First-principles data

* Mo₂CoNi (Pmm2, #25): r²SCAN unit cell volume 50.99 Å³, number of atoms in the cell 4
* CuPt-type Ga₂AsSb: GGA-PBEsol unit cell volume (hexagonal axes) 307.4 Å³, number of formula units Z 3
* TaNb₂C (P6₃/mmc, #194): GGA-PBEsol unit cell volume (8 atoms) 119.6 Å³, volume per atom 14.95 Å³
* TiNbGe₂ (Amm2, #38): GGA-PBE unit cell volume 134.2 Å³, number of atoms in the cell 8
* YNiRh₄ (Cmmm, #65): GGA-PBEsol unit cell volume 187.6 Å³, number of formula units Z 2
* MgGeSe₂ (P6₃mc, #186): r2SCAN+rVV10 unit cell volume (8 atoms) 205.9 Å³
* ordered Zn₀.₂₅Hg₀.₇₅Te (P-43m, #215): AM05 unit cell volume 265.8 Å³, number of atoms in the cell 8
* AuBi (P4/mmm): SevenNet-l3i5 (machine-learned potential) unit cell volume 48.91 Å³, number of atoms in the cell 2
* Hg₃AsBi (Cmme, #67): GGA-PBE unit cell volume 578.5 Å³, number of atoms in the cell 20
* PtPd2NiSi2Ge2 (Pm): GGA-PBEsol unit cell volume 116.8 Å³, number of atoms in the cell 8
* Ga₂Ge₃N₄ (P1, #1): r²SCAN unit cell volume (Z = 4) 536.8 Å³, volume per atom 14.91 Å³
* Rb2AuI (Fm-3m): SCAN+rVV10 unit cell volume (16 atoms) 603.8 Å³
* Nb₄Te₂O₁₃(TeO₃) (P2₁, #4): r2SCAN+D4 unit cell volume (46 atoms) 635.7 Å³
* Mn₃CoRu₂As₃ (Amm2, #38): r²SCAN unit cell volume (Z = 2) 255.4 Å³
* Pb2ZrTiO6 (I4mm): MACE-MPA-0 (machine-learned potential) unit cell volume 293.3 Å³, number of atoms in the cell 20
* Rb₂CaBr₄ (I4/mmm, #139): PET-OMat-S (machine-learned potential) unit cell volume 569.3 Å³, number of formula units Z 2
* VMnB (Cmcm, #63): r²SCAN unit cell volume 126.4 Å³, number of atoms in the cell 12
* Zr₆RuIn₂ (P-62m, #189): r²SCAN unit cell volume (9 atoms) 197.6 Å³, volume per atom 21.95 Å³
* Co3AlCu3 (Cm): EAM (force field) unit cell volume 169.9 Å³, number of formula units Z 2, volume per atom 12.14 Å³
* ordered LiSn₀.₅Si₀.₅S₂ (I-42m, #121): r²SCAN unit cell volume (16 atoms) 318.4 Å³
* Ti₂N₂O (Cmc2₁, #36): MACE-MPA-0 (machine-learned potential) unit cell volume (Z = 4) 337.1 Å³, volume per atom 16.85 Å³
* P₂Se (C2/m, #12): r2SCAN+rVV10 unit cell volume (12 atoms) 307.0 Å³, volume per atom 25.58 Å³
* bcc molybdenum: GGA-PBE unit cell volume 31.64 Å³, number of atoms in the cell 2
* Co7Pt (P-6m2): r²SCAN unit cell volume 90.96 Å³, number of formula units Z 1
* LaCuGa₃ (I4mm, #107): MACE-MPA-0 (machine-learned potential) unit cell volume 195.9 Å³, number of formula units Z 2, volume per atom 19.59 Å³
* SiGeTe2I2 (P-1): r2SCAN+rVV10 unit cell volume 431.3 Å³, number of atoms in the cell 12, volume per atom 35.94 Å³
* CaSnSe₂ (R-3m, #166): r2SCAN+rVV10 unit cell volume (hexagonal axes) 321.5 Å³, number of atoms in the cell 12, volume per atom 26.79 Å³
* Sc₂BiO (P4/nmm, #129): r²SCAN unit cell volume 149.9 Å³, number of formula units Z 2
* K4Se3S3 (P1): GGA-PBEsol unit cell volume 281.5 Å³, number of atoms in the cell 10
* B2 cesium auride: r²SCAN unit cell volume (Z = 1) 78.42 Å³, volume per atom 39.21 Å³
* DGG (Ia-3d, #230): r2SCAN+rVV10 unit cell volume 1830 Å³, number of atoms in the cell 160
* LiNb₁₃O₃₃ (C2/m, #12): r²SCAN unit cell volume 1324 Å³, number of atoms in the cell 94